DFT results

Crystal, Space group, Case, Functional, Remark, Result
tetragonal Na₃PSe₄, P4̄2₁c, -, r²SCAN+rVV10, -, ΔHf -0.9 eV/atom
tetragonal BaCo₂GdO₅, P4/mmm, -, r²SCAN+U, "metallic, and in good metals electrons carry most of the heat", B/G 2.09; longitudinal elastic wave velocity (vl) 5.69 km/s; S-wave velocity VS 3.07 km/s; Debye sound velocity vD 3.43 km/s; Debye temperature TD 437 K; glass limit of κ_lat 1.2 W/m·K
tetragonal As₄In₂MgSn, I4̄2m, external pressure of 1 GPa, PBE0+SOC, -, lowest optical phonon frequency at Γ (imaginary shown as negative) 60.55 cm^-1
V4Cu, Fmmm, at 12 GPa, PBEsol, -, θD^el 438.3 K
orthorhombic Cl₂O₂U, Pnma, -, r2SCAN, -, shortest U–O bond length 1.74 Å; shortest U–Cl bond length 2.74 Å
Na8GeO6, P63cm, -, HSE06, -, calculated band gap 3.1 eV
orthorhombic Mg₅Pt₂Y, Immm, -, r2SCAN, -, DOS at the Fermi level 0.45 per eV per atom
Na3Co(NO2)6, R-3, -, r²SCAN+U, -, principal EFG component Vzz at the Co site 1.36 ×10²¹ V/m²; EFG asymmetry parameter η at the Co site 0.00; magnitude of the Co quadrupole coupling constant 13.8 MHz; frequency of the uppermost Co NQR line 2.96 MHz; principal EFG component Vzz at the N site -7.56 ×10²¹ V/m²; EFG asymmetry parameter η at the N site 0.20
rhombohedral LaMn₂Si, R3m, -, r2SCAN, -, principal EFG component Vzz at the La site -3.68 ×10²¹ V/m²; EFG asymmetry parameter η at the La site 0.00; magnitude of the La quadrupole coupling constant 18.3 MHz; frequency of the uppermost La NQR line 3.93 MHz; principal EFG component Vzz at the Si site 0.03 ×10²¹ V/m²
tetragonal Ac₂MnO₆Sc, P4/mmm, -, r²SCAN+U, -, DOS at EF with SOC 0.06 per eV per atom
Ba2Cd2O2TeS, P3m1, -, r²SCAN shifted to the HSE06 gap+SOC, -, index of refraction at 589 nm for light polarized perpendicular to the c-axis 2.44; real part of the refractive index for E ∥ c at 589 nm 2.27
monoclinic P₂Pt₈Sr, C2/m, -, r2SCAN, -, K0 190 GPa
corundum Al₂O₃, -, "Fe diffusing interstitially, q=+3, unpaired electrons: 1", RPA+ on r²SCAN's orbitals, "1 of the search's elastic bands or relaxations gave no result, which could hide a lower path; If the spin changes on the way, to 3 unpaired electrons, the barrier in r2SCAN in the smaller cell could be as low as 3.35 eV; If the spin changes on the way, to 5 unpaired electrons, the barrier in r2SCAN could be as low as 2.87 eV; In HSE06 the form with 5 unpaired electrons is 0.38 eV lower, and its own barrier is 2.80 eV; this method missed its lab check", diffusion barrier along [0 0 1] 3.83 eV
zinc-blende AsGa, -, Va(Ga)–O(As), r2SCAN, -, "lowest obtained energy ΔE_min at 4.7 Å defect spacing and charge -2, measured from the closest-pair configuration 1.14 eV"
monoclinic LaSe₆Sr₅, C2/m, -, r²SCAN+rVV10, -, DOS at the Fermi level 0.23 per eV per atom
monoclinic Al₄La₃Rh₂, C2/m, -, r2SCAN, -, elastic constant C11 101 GPa; elastic constant C12 62.7 GPa; elastic constant C13 43.9 GPa; elastic constant C22 130 GPa; elastic constant C23 42.5 GPa; elastic constant C33 125 GPa
triclinic Al₂Se₂Te₂Zn, P1, -, r²SCAN+rVV10, -, elastic constant C44 36.0 GPa; elastic constant C55 35.3 GPa; elastic constant C66 33.4 GPa; elastic constant C14 0.2 GPa; elastic constant C15 -1.0 GPa; elastic constant C16 -0.5 GPa
monoclinic OSb₂Te₂, C2/m, -, r²SCAN+SOC, "The undoped crystal's own electrons and holes change the coefficient by 10 μV/K or more up to 10¹⁹ per cm³ at 300 K, up to 10²⁰ at 600 K and up to 10²⁰ at 900 K, and the second set's often at heavier doping and lower temperature too. Those values, of which some even have their sign reversed, hang on the gap, and on giving electrons and holes the same relaxation time. r2SCAN usually makes a gap too narrow. HSE06 gives these bands a gap of 0.35 eV", intrinsic S at 300 K -140 μV/K; intrinsic S at 600 K -100 μV/K; intrinsic S at 900 K -91 μV/K
tetragonal Mg₄O₈SiSn, I4̄, -, MACE-MPA-0 (machine-learned potential), -, elastic constant C44 50.03 GPa; Poisson's ratio νH in the Hill approximation 0.344
Mg2Ir2Ga3, C2/m, -2.4% biaxial strain in the (001) plane, r2SCAN, -, lattice parameter along the a axis 9.263 Å; lattice constant b 3.781 Å; c 7.047 Å; ρ 9.245 g/cm^3; mean nearest-neighbour (NN) spacing 2.539 Å; shortest bond length from Mg to its first coordination sphere 2.665 Å
rhombohedral CaCl₈Cs₃Tl₃, R3̄m, -, r²SCAN+rVV10, -, mean net atomic charge of Cs from Bader analysis 0.86 e; mean net atomic charge of Tl from Bader analysis 0.74 e; mean net atomic charge of Ca from Bader analysis 1.60 e; mean net atomic charge of Cl from Bader analysis -0.80 e
rhombohedral As₄CdGa₄S, R3m, "C(As), Wyckoff site 3a, (x, y, z) = (0, 0, 0.25), atomic chemical potentials minimizing the defect formation energy", r²SCAN with HSE06 band edges, -, energy of defect formation with the Fermi level at the gap centre 1.41 eV
double perovskite AlCa₂NbO₆, -, -, r2SCAN, -, electron effective mass for density of states calculations 2.1 m0; effective density of states for electrons at T = 300 K 7.8e+19 per cm³; energy of the next conduction band above the lowest one 0.02 eV; hole mass 4.2 m0; effective hole mass for density of states calculations 12 m0; NV (300 K) 1e+21 per cm³
monoclinic C₁₄H₁₀Br₂Cu₂N₄, C2/c, -, r²SCAN+rVV10, -, elastic constant C11 13.9 GPa; elastic constant C12 6.2 GPa; elastic constant C13 10.9 GPa; elastic constant C22 18.4 GPa; elastic constant C23 10.8 GPa; elastic constant C33 58.5 GPa